r²SCAN+SOC gives Cd₃V (space group Pm-3m, #221) a magnetic moment of 0.76 μ_B/atom.
hybrid DFT (HSE06) gives nickel(II) orthosilicate spinel a magnetic moment of 0.57 μ_B/atom.
r²SCAN+rVV10 gives HfRuTaO7 (space group P2/c) a magnetic moment of 0.00 μ_B/atom.
DFT (r2SCAN) gives InRh₂Mn (space group P4/mmm, #123) a magnetic moment of 1.16 μ_B/atom.
DFT (r2SCAN) predicts that HfZrIr (space group Pnma) has a magnetic moment of 0.00 μ_B/atom.
DFT (LDA) gives Co₅AlTa₂ (space group C222, #21) (+1.2% uniaxial strain along [100]) a magnetic moment of 0.21 μ_B/atom.
DFT (r2SCAN) gives TiErP (space group P4/nmm, #129) (remark: 4f moments left out; the magnetic order is undecided) a magnetic moment of 0.17 μ_B/atom.
hybrid DFT (HSE06) predicts that ordered Mg₀.₅Zn₀.₅Se (space group I-42d, #122) has a magnetic moment of 0.00 μ_B/atom.
DFT (r2SCAN) gives ZnBe₂Ni₄ (space group I4mm, #107) a magnetic moment of 0.02 μ_B/atom.
DFT (r2SCAN) gives SrTcAs2 (space group Imm2) (remark: the magnetic order is undecided) a magnetic moment of 0.20 μ_B/atom.
vdW-DF-cx predicts that ScAsO₃ (space group R-3, #148) has a magnetic moment of 0.00 μ_B/atom.
SCAN+rVV10 predicts that FeNb₂ (space group P-3m1, #164) (on the lattice of Nb2Ru) has a magnetic moment of 0.41 μ_B/atom.
DFT (r2SCAN) gives Ga₂Mg₆La (space group P4/mmm, #123) a magnetic moment of 0.00 μ_B/atom.
DFT (r2SCAN) predicts that Pd₅Ni₂ (space group P-3, #147) has a magnetic moment of 0.00 μ_B/atom.
rev-vdW-DF2 gives AlCu₅La₁₂Si₃S₂₈ (space group P1, #1) a magnetic moment of 0.00 μ_B/atom.
DFT (r2SCAN) gives Ga₃AuY₂ (space group P3m1, #156) a magnetic moment of 0.00 μ_B/atom.
r²SCAN+rVV10 gives AlPO4 (space group Cmcm) a magnetic moment of 0.00 μ_B/atom.
DFT (r2SCAN) predicts that SrCa2LaCo (space group P4/mmm) has a magnetic moment of 0.12 μ_B/atom.
DFT (r2SCAN) predicts that Ir₂SrO₆ (space group P-31m, #162) (+2.25% uniaxial strain along [0001], other dimensions held) has a magnetic moment of 0.24 μ_B/atom.
DFT (PBEsol) predicts that beta-MnO2 (space group P42/mnm) has a magnetic moment of 0.00 μ_B/atom.
DFT (r2SCAN) predicts that VPuPaO₆ (space group P-31c, #163) has a magnetic moment of 0.67 μ_B/atom.
DFT (r2SCAN) predicts that anti-CdI2-type Ti2O (space group P-3m1) has a magnetic moment of 0.00 μ_B/atom.
DFT (LDA) predicts that Ag₃TiHf (space group P4mm, #99) has a magnetic moment of 0.04 μ_B/atom.
r²SCAN+U predicts that NpCa₆O₈ (space group Fm-3m, #225) has a magnetic moment of 0.20 μ_B/atom.
r²SCAN+rVV10 predicts that SnPbTlBr₆ (space group P-31c, #163) has a magnetic moment of 0.00 μ_B/atom.
hybrid DFT (HSE06) predicts that Ni₄ZrSb (space group F-43m, #216) (-1.2% biaxial strain in the (001) plane) has a magnetic moment of 0.20 μ_B/atom.
r²SCAN+rVV10 predicts that Al₂MgLi₃ (space group P2₁/m, #11) has a magnetic moment of 0.00 μ_B/atom.
DFT (LDA) predicts that Fe2PtCo3Ir2 (space group Pmmm) has a magnetic moment of 0.91 μ_B/atom.
DFT (r2SCAN) gives ScNiSrSe₃ (space group Cmcm, #63) a magnetic moment of 0.00 μ_B/atom.
DFT (r2SCAN) gives AlLi₅H₈ (space group Cmmm, #65) a magnetic moment of 0.00 μ_B/atom.
r²SCAN+rVV10 predicts that NiRh₃ (space group Fmmm, #69) has a magnetic moment of 0.43 μ_B/atom.
DFT (r2SCAN) predicts that Ti2Zn5Ge (space group Pbam) has a magnetic moment of 0.00 μ_B/atom.